First-principles data

When scheelite-type HfSiO4 in #88 is calculated with DFT-PBE, the unit-cell volume is 237.0 Å³ and the number of formula units Z is 4.
We ran DFT-PBEsol on cubic Pb2ZrNbO6 in #225 and found that its unit cell volume (Z = 4) is 547.6 Å³.
When cyclododecasulfur (S) is calculated with r2SCAN+D3(BJ), the unit cell volume (24 atoms) is 612.9 Å³.
We ran optB88-vdW on Nb and found that its cell volume V is 36.33 Å³ and its number of atoms in the cell is 2.
We ran r2SCAN+U+rVV10 on monoclinic RbTlCoBr4 in #11 and found that its conventional cell volume (14 atoms) is 460.2 Å³.
When ScInN2 in Pmc21 is calculated with DFT (r2SCAN), the conventional cell volume (8 atoms) is 120.1 Å³ and the volume per atom is 15.01 Å³.
We ran MACE-MPA-0 (machine-learned potential) on hexagonal Zr2Pt2GaAl in #187 and found that its volume of the conventional unit cell (6 atoms) is 105.6 Å³.
When trigonal SnPt2S3Se3 in #156 is calculated with r2SCAN+D3(BJ), the unit cell volume is 193.2 Å³ and the number of formula units Z is 1.
When Y3AlN4 in P-43m is calculated with DFT-PBEsol, the unit cell volume (Z = 1) is 125.8 Å³ and the volume per atom is 15.73 Å³.
When rhombohedral CuSn2Sb in #160 is calculated with DFT-PBEsol, the conventional cell volume (hexagonal axes, 12 atoms) is 284.9 Å³ and the volume per atom is 23.74 Å³.
We ran DFT-PBEsol on Mg2Hg3OTe4 in R3m and found that its unit cell volume (hexagonal axes, 30 atoms) is 911.6 Å³.
We ran DFT (r2SCAN) on tetragonal Pt2CuSi6 in #139 and found that its volume of the unit cell (18 atoms) is 278.8 Å³.
When trigonal YLuLa2O6 in #164 is calculated with MACE-MPA-0 (machine-learned potential), the unit-cell volume is 170.9 Å³ and the number of formula units Z is 1.
When monoclinic AuS in #14 is calculated with PET-OMat-S (machine-learned potential), the unit-cell volume is 172.0 Å³, the number of atoms in the cell is 8 and the volume per atom is 21.49 Å³.
When orthorhombic PdNi3 in #47 is calculated with SevenNet-0 (machine-learned potential), the cell volume V is 48.21 Å³ and the number of atoms in the cell is 4.
When pyrite-type PdSb2 is calculated with DFT-PBE, the volume of the unit cell is 282.6 Å³, the number of atoms in the cell is 12 and the volume per atom is 23.55 Å³.
When trigonal CrMoCN in #156 is calculated with PET-OMat-S (machine-learned potential), the unit cell volume (Z = 1) is 37.51 Å³ and the volume per atom is 9.379 Å³.
We ran r2SCAN+U on monoclinic NaSr9Fe5Mo5O30 in #5 and found that its cell volume V is 1226 Å³ and its number of formula units Z is 2.
We ran DFT (r2SCAN) on Ba3SrAu8Al4Sn4 in I4mm and found that its unit cell volume (40 atoms) is 963.5 Å³ and its volume per atom is 24.09 Å³.
When FePtNi2 in P4/mmm is calculated with DFT-PBEsol, the conventional cell volume (4 atoms) is 47.78 Å³ and the volume per atom is 11.95 Å³.
We ran DFT-PBE on cubic Ti2TaNb in #216 and found that its unit-cell volume is 283.5 Å³, its number of formula units Z is 4 and its volume per atom is 17.72 Å³.
We ran DFT-PBE on YInN2 in P4/mmm and found that its unit-cell volume is 56.15 Å³ and its number of formula units Z is 1.
We ran DFT (r2SCAN) on trigonal Hf2Ta2C2AsP in #156 and found that its unit cell volume is 116.2 Å³ and its number of formula units Z is 1.
We ran MACE-MPA-0 (machine-learned potential) on monoclinic Bi2ScFeO6 in #8 and found that its conventional cell volume (20 atoms) is 292.4 Å³ and its volume per atom is 14.62 Å³.